Calculated properties

Calculations on orthorhombic ZnGaAl (Amm2, No. 38) with r²SCAN yield a width of the photon-energy range with hyperbolic dispersion of 0.00 eV and an average imaginary part of the interband relative permittivity (800–2500 nm) of 61. With r²SCAN, we obtain for hexagonal ScAgIn (P$\bar{6}$2m, No. 189) a width of the photon-energy range with hyperbolic dispersion of 0.19 eV and an average imaginary part of the interband relative permittivity (800–2500 nm) of 37. Calculations on orthorhombic Mg$_5$Rh$_2$ (Ibam, No. 72) with r²SCAN yield a width of the photon-energy range with hyperbolic dispersion of 0.00 eV and an average imaginary part of the interband relative permittivity (800–2500 nm) of 35. With r²SCAN, we obtain for tetragonal La$_2$Rh$_4$Ge$_3$Si (P$\bar{4}$m2, No. 115) a width of the photon-energy range with hyperbolic dispersion of 0.00 eV and an average imaginary part of the interband relative permittivity (800–2500 nm) of 39. Calculations on orthorhombic Y$_5$MgPd$_6$ (Immm, No. 71) with r²SCAN yield a width of the photon-energy range with hyperbolic dispersion of 0.00 eV and an average imaginary part of the interband relative permittivity (800–2500 nm) of 27. With r²SCAN, we obtain for orthorhombic Y$_6$AuIn$_5$ (Cmmm, No. 65) a width of the photon-energy range with hyperbolic dispersion of 0.00 eV and an average imaginary part of the interband relative permittivity (800–2500 nm) of 29. Calculations on hexagonal Ti$_6$ZnBi (P$\bar{6}$m2, No. 187) with r²SCAN yield a width of the photon-energy range with hyperbolic dispersion of 0.00 eV and an average imaginary part of the interband relative permittivity (800–2500 nm) of 46. Calculations on Rh8Sn (I4/mmm) with r²SCAN yield a width of the photon-energy range with hyperbolic dispersion of 0.00 eV and an average imaginary part of the interband relative permittivity (800–2500 nm) of 87. With r²SCAN, we obtain for TiCu2Zn3 (P63/mmc) a width of the photon-energy range with hyperbolic dispersion of 0.00 eV and an average imaginary part of the interband relative permittivity (800–2500 nm) of 40. With r²SCAN, we obtain for hexagonal Sr$_4$Al$_5$ (P6$_3$/mmc, No. 194) a width of the photon-energy range with hyperbolic dispersion of 0.00 eV and an average imaginary part of the interband relative permittivity (800–2500 nm) of 33. With r2SCAN+rVV10, we obtain for BaPdSb (P-6m2) a width of the photon-energy range with hyperbolic dispersion of 0.46 eV and an average imaginary part of the interband relative permittivity (800–2500 nm) of 9.2. Calculations on hexagonal CaRu$_3$B$_2$ (P6/mmm, No. 191) with r²SCAN yield a width of the photon-energy range with hyperbolic dispersion of 0.00 eV and an average imaginary part of the interband relative permittivity (800–2500 nm) of 41. Calculations on orthorhombic TiNb$_2$Pt (Ama2, No. 40) with r²SCAN yield a width of the photon-energy range with hyperbolic dispersion of 0.00 eV and an average imaginary part of the interband relative permittivity (800–2500 nm) of 62. With r²SCAN, we obtain for monoclinic Sr$_2$Zn$_4$Ga (P2$_1$/m, No. 11) a width of the photon-energy range with hyperbolic dispersion of 0.00 eV and an average imaginary part of the interband relative permittivity (800–2500 nm) of 48. With r²SCAN, we obtain for Y2Co2Zn (Immm) a width of the photon-energy range with hyperbolic dispersion of 0.00 eV and an average imaginary part of the interband relative permittivity (800–2500 nm) of 29. Calculations on Y3Au4Si2 (C2/m) with r²SCAN yield a width of the photon-energy range with hyperbolic dispersion of 0.00 eV and an average imaginary part of the interband relative permittivity (800–2500 nm) of 38. With r²SCAN, we obtain for La4Ir2Pd (C2/m) a width of the photon-energy range with hyperbolic dispersion of 0.00 eV and an average imaginary part of the interband relative permittivity (800–2500 nm) of 26. Calculations on orthorhombic Y$_2$Cd$_3$Pb$_3$ (Pmmm, No. 47) with r²SCAN yield a width of the photon-energy range with hyperbolic dispersion of 0.00 eV and an average imaginary part of the interband relative permittivity (800–2500 nm) of 48. Calculations on hexagonal LaAgIn (P$\bar{6}$2m, No. 189) with r²SCAN yield a width of the photon-energy range with hyperbolic dispersion of 0.00 eV and an average imaginary part of the interband relative permittivity (800–2500 nm) of 37. Calculations on rhombohedral NaAmS$_2$ (R$\bar{3}$m, No. 166) with r²SCAN yield a width of the photon-energy range with hyperbolic dispersion of 0.07 eV and an average imaginary part of the interband relative permittivity (800–2500 nm) of 2.5. Calculations on orthorhombic Sr$_2$PtCu$_2$ (Immm, No. 71) with r²SCAN yield a width of the photon-energy range with hyperbolic dispersion of 0.00 eV and an average imaginary part of the interband relative permittivity (800–2500 nm) of 21. With r²SCAN, we obtain for RhPt3B (Immm) a width of the photon-energy range with hyperbolic dispersion of 0.00 eV and an average imaginary part of the interband relative permittivity (800–2500 nm) of 52. Calculations on Ni2CuB (nickel copper boride) (C2/m, monoclinic) with r²SCAN yield a width of the photon-energy range with hyperbolic dispersion of 0.00 eV and an average imaginary part of the interband relative permittivity (800–2500 nm) of 38. Calculations on tetragonal Sr$_2$PdCu$_4$Ge$_3$ (P$\bar{4}$m2, No. 115) with r²SCAN yield a width of the photon-energy range with hyperbolic dispersion of 0.00 eV and an average imaginary part of the interband relative permittivity (800–2500 nm) of 29.